Computed values

formula	symmetry	method	remark	magnetic moment per formula unit [μB]
cubic KMnF<sub>3</sub>	-	HSEsol	-	0.00
BiSbO<sub>2</sub>S	C2/m	r2SCAN	-	0.00
NiAu<sub>31</sub>Tl<sub>15</sub>PbSb<sub>4</sub>P<sub>28</sub>	Pm	LDA	-	0.00
Zn<sub>15</sub>CoV<sub>16</sub>O<sub>48</sub>	P1	r2SCAN+U	the magnetic order is undecided	19.00
NH4VO3	Pbcm	r2SCAN+rVV10	-	0.00
FeCuZn<sub>6</sub>	P4/mmm	LDA	not the ground state	1.67
Ca3Cd4Sn4	Immm	r2SCAN+rVV10	-	0.00
NaAlGe	P4/nmm	r2SCAN	-	0.00